Simulation summary

La2O2P2RhRu (space group P-4m2, tetragonal) by r2SCAN => colour CIELAB (L*) 69, colour CIELAB (a*) -3, colour CIELAB (b*) 5, colour CIELAB (C*) 6
MgP2 (space group Cmce, orthorhombic) by r2SCAN => vibrational free energy (50 K) 47 meV/atom, vibrational free energy (100 K) 45 meV/atom, vibrational free energy (200 K) 33 meV/atom, vibrational free energy (298 K) 12 meV/atom, vibrational free energy (600 K) -92 meV/atom, vibrational free energy (1000 K) -289 meV/atom
Mn3Rh4Pd2Ga2Ge (space group P21/m) by r2SCAN => volume 14.0 Å³ per atom
HfPd2Pt (space group P4/mmm, tetragonal) by HSEsol+SOC => volume 15.4 Å³ per atom
Ag2BeSnS4 (space group I-4) by HSE06 => complexity factor of the holes in HSE06 1.9, hole mass in HSE06, in the lightest direction 0.99 mₑ, hole mass in HSE06, in the heaviest direction 1.24 mₑ, least vertical distance from the holes' band to the next, near its edge, in HSE06 0.18 eV, assured complexity factor of the holes in HSE06 1.6, assured density-of-states mass of the holes in HSE06 1.46 mₑ
Ag7Pd2 (space group P-31m, trigonal), (10-10)-oriented surface, film 8.5 angstroms in thickness by EAM (force field) => surface energy 1.25 J/m²
Br6CaCdSr (space group P-31c, trigonal) by r2SCAN+rVV10 => formation energy -1.89 eV per atom
AgF11PdZr2 (space group C2/m, monoclinic) by r2SCAN shifted to the HSE06 gap => refractive index at long wavelengths 1.56, electronic permittivity 2.42, refractive index at 589 nm 1.58, birefringence at long wavelengths 0.060, birefringence at 589 nm 0.080, Abbe number 28
In9La3Pd2 (space group Immm, orthorhombic) by r2SCAN => colour CIELAB (L*) 80, colour CIELAB (a*) 3, colour CIELAB (b*) 3, colour CIELAB (C*) 4
FeMoO4 (space group P-1, triclinic) by r2SCAN => density 4.48 g/cm³, energy above competing phases 42 meV/atom, cohesive energy 5.50 eV/atom [lab value: FeMoO4 (β (MnMoO4 type, monoclinic), C2/m): density = 4.368 g/cm³ (X-ray density)]
Al6Cd4MoO16 (space group I-43m, cubic), substitutional F impurity at the O site, 8c site (0.11, 0.11, 0.11), most favorable growth conditions for this defect by r2SCAN with HSE06 band edges => formation energy with Fermi level at valence band top (charge +1) -2.49 eV, formation energy with Fermi level at valence band top (charge -1) 6.12 eV
La5Mg (space group C2/m, monoclinic) by r2SCAN => energy above hull 28 meV/atom, cohesive energy 3.59 eV/atom, density 5.49 g/cm³